Simulation summary

We ran SevenNet-l3i5 (machine-learned potential) on rhombohedral LiNbF$_6$ (R$\bar{3}$, rhombohedral) (remark: doubtful) and found that its cell volume (hexagonal axes) is 382.0 Å³ and its number of atoms in the cell is 24.
We ran DFT-PBE on ferroelectric LiNbO$_3$ (R3c, rhombohedral) and found that its unit-cell volume (hexagonal axes, 30 atoms) is 327.0 Å³.
When double perovskite Sr$_2$CaTeO$_6$ is calculated with DFT (r2SCAN), the volume of the unit cell (Z = 2) is 279.0 Å³.
When tetragonal LiNiAlF$_6$ (P4$_2$nm, tetragonal) is calculated with r2SCAN+U, the unit cell volume (Z = 2) is 181.3 Å³.
We ran DFT-PBE on Dy2NiGa12 (P4/nbm) and found that its volume of the unit cell (30 atoms) is 555.3 Å³ and its volume per atom is 18.51 Å³.
We ran hybrid DFT (HSE06) on triclinic Ag$_3$Te$_6$BrCl$_2$ (P1, triclinic) and found that its unit cell volume is 362.3 Å³ and its number of atoms in the cell is 12.
When monoclinic BaSrRu$_2$Te$_2$O$_{12}$ (C2, monoclinic) is calculated with SevenNet-l3i5 (machine-learned potential), the volume of the conventional unit cell is 551.1 Å³ and the number of atoms in the cell is 36.
We ran DFT (r2SCAN) on tetragonal Ca$_2$Ir$_4$InSn$_3$ (P$\bar{4}$m2, tetragonal) and found that its unit cell volume is 213.8 Å³ and its number of formula units Z is 1.
We ran hybrid DFT (HSE06) on CuAg (Pmmn) and found that its unit-cell volume is 60.32 Å³, its number of formula units Z is 2 and its volume per atom is 15.08 Å³.
When cubic Ni$_{21}$Ga$_2$B$_6$ (Fm$\bar{3}$m, cubic) is calculated with DFT (r2SCAN), the cell volume is 1116 Å³, the number of atoms in the cell is 116 and the volume per atom is 9.620 Å³.
When rhombohedral In$_2$Al$_3$AsSb$_4$ (R3m, rhombohedral) is calculated with DFT (LDA), the unit cell volume (hexagonal axes) is 876.3 Å³, the number of atoms in the cell is 30 and the volume per atom is 29.21 Å³.
We ran hybrid DFT (HSE06) on cubic perovskite SrGeO$_3$ and found that its unit-cell volume is 54.73 Å³ and its number of atoms in the cell is 5.
When orthorhombic Zr$_3$Ni (Cmcm, orthorhombic) is calculated with DFT-PBEsol, the conventional cell volume is 306.7 Å³ and the number of atoms in the cell is 16.
When tetragonal CrN (I4/m, tetragonal) is calculated with SevenNet-l3i5 (machine-learned potential), the unit-cell volume (Z = 8) is 196.4 Å³ and the volume per atom is 12.28 Å³.
When rhombohedral Hg$_2$Zr$_3$Te$_8$ (R$\bar{3}$m, rhombohedral) is calculated with r2SCAN+rVV10, the volume of the unit cell (hexagonal axes) is 1287 Å³ and the number of atoms in the cell is 39.
When trigonal BaMg$_2$Sb$_2$ (P$\bar{3}$m1, trigonal) is calculated with r2SCAN+rVV10, the unit cell volume (Z = 1) is 161.0 Å³ and the volume per atom is 32.20 Å³.